Computed values

formula; theory; remark; result
a-(SiO2)0.588(K2O)0.176(ZnO)0.235; r²SCAN+rVV10; "a learned potential made the glass; the cells have voids"; "harmonic specific heat at 500 K 0.814 J/(g K); harmonic specific heat at 600 K 0.853 J/(g K)"
amorphous Ge48Se38Te14; r²SCAN+rVV10; a learned potential made the glass; "harmonic specific heat at 500 K 0.297 J/(g K); harmonic specific heat at 600 K 0.298 J/(g K)"
a-(HfO2)0.78(Al2O3)0.22; r²SCAN+rVV10; a learned potential made the glass; "harmonic specific heat at 100 K 0.127 J/(g K); harmonic specific heat at 150 K 0.196 J/(g K); harmonic specific heat at 200 K 0.253 J/(g K); harmonic specific heat at 250 K 0.297 J/(g K); harmonic specific heat at room temperature 0.331 J/(g K); harmonic specific heat at 400 K 0.375 J/(g K)"
a-Si39Te11Se50; r²SCAN+rVV10; a learned potential made the glass; "harmonic specific heat at 100 K 0.214 J/(g K); harmonic specific heat at 150 K 0.269 J/(g K); harmonic specific heat at 200 K 0.305 J/(g K); harmonic specific heat at 250 K 0.328 J/(g K); harmonic specific heat at room temperature 0.343 J/(g K); harmonic specific heat at 400 K 0.360 J/(g K)"
amorphous Si67H20C13 at 2.402 g/cm³; r²SCAN+rVV10; "a learned potential made the glass; the alloy has partly unmixed"; "harmonic specific heat at 100 K 0.294 J/(g K); harmonic specific heat at 150 K 0.466 J/(g K); harmonic specific heat at 200 K 0.604 J/(g K); harmonic specific heat at 250 K 0.709 J/(g K); harmonic specific heat at room temperature 0.788 J/(g K); harmonic specific heat at 400 K 0.897 J/(g K)"